First-principles data

- Sn4As3 on 4H-SiC(000-1): r2SCAN with HSE06 band edges (remark: this method failed its lab check) n-type barrier height 1.93 eV, p-type barrier height 1.21 eV
- c-BN(110) contacted by Lu: r2SCAN with HSE06 band edges (remark: this method failed its lab check) n-type barrier height 3.30 eV, p-type barrier height 2.48 eV
- sinoite-structured Si<sub>2</sub>N<sub>2</sub>O(110)–Cd(0001) interface: r2SCAN+rVV10 with HSE06 band edges n-type barrier height 3.90 eV
- amorphous Y<sub>0.9</sub>Si<sub>0.1</sub>O<sub>1.55</sub>/single-layer MoS<sub>2</sub> interface: r2SCAN with hybrid band edges (remark: a learned potential made the glass; this method failed its lab check) conduction band offset (Y<sub>0.9</sub>Si<sub>0.1</sub>O<sub>1.55</sub> relative to MoS<sub>2</sub>) 3.695 eV, valence band offset (hole barrier) 0.24 eV
- CdSe(0001) contacted by Re<sub>2</sub>P: r2SCAN with HSE06 band edges (remark: this method failed its lab check) n-type barrier height 0.01 eV, p-type barrier height 1.41 eV
- ZnO(000-1) contacted by InBi: r2SCAN with HSE06 band edges (remark: this method failed its lab check) n-type barrier height 0.46 eV, p-type barrier height 2.04 eV
- CoSi<sub>2</sub>(111) contact to Zr<sub>2</sub>N<sub>2</sub>S(0001): r2SCAN+rVV10 with HSE06 band edges (remark: this method failed a lab check: a barrier's change between two metals on one substrate) n-type barrier height 0.04 eV, p-type barrier height 1.39 eV
- monolayer GaTe on NbS2: r2SCAN+rVV10 with HSE06 band edges (remark: this method failed a lab check: a barrier's change between two contacts, against spectra) n-type barrier height 1.76 eV, p-type barrier height 0.362 eV
- NbAs(001) contact to Ag<sub>2</sub>O(100): r2SCAN+rVV10 with HSE06 band edges (remark: this method failed a lab check: a barrier's change between two metals on one substrate) n-type barrier height -0.0482 eV, p-type barrier height 1.08 eV
- Co<sub>2</sub>MnSn(111) contact to cubic ZnS(111)A: r2SCAN+rVV10 with HSE06 band edges (remark: this method failed a lab check: a barrier's change between two metals on one substrate) n-type barrier height 1.44 eV, p-type barrier height 1.97 eV
- Cmcm TiSi2(021) on F-43m ZnS(110): r2SCAN+rVV10 with HSE06 band edges (remark: this method failed a lab check: a barrier's change between two metals on one substrate) n-type barrier height 1.14 eV, p-type barrier height 2.27 eV
- YPt<sub>2</sub>(111) contact to ZnV<sub>2</sub>O<sub>6</sub>(10-1): r2SCAN+rVV10 with HSE06 band edges (remark: this method failed a lab check: a barrier's change between two metals on one substrate) n-type barrier height 0.47 eV, p-type barrier height 3.11 eV
- monolayer GeSe on TiC(100): r2SCAN+rVV10 with HSE06 band edges (remark: the sheet didn't stay whole; this method failed a lab check: a barrier's change between two contacts, against spectra) n-type barrier height 1.536 eV, p-type barrier height 0.335 eV
- AlN(10-10) contacted by HfRh: r2SCAN with HSE06 band edges (remark: this method failed its lab check) n-type barrier height 3.04 eV, p-type barrier height 2.57 eV
- Fm-3m Al(100) on P4/nmm NdSF(001): r2SCAN+rVV10 with HSE06 band edges (remark: this method failed a lab check: a barrier's change between two metals on one substrate; 4f levels left out) n-type barrier height -0.23 eV, p-type barrier height 2.29 eV
- Fm-3m TiN(100) on P-43m Cu3TaTe4(100): r2SCAN+rVV10 with HSE06 band edges (remark: this method failed a lab check: a barrier's change between two metals on one substrate) n-type barrier height 0.251 eV, p-type barrier height 1.38 eV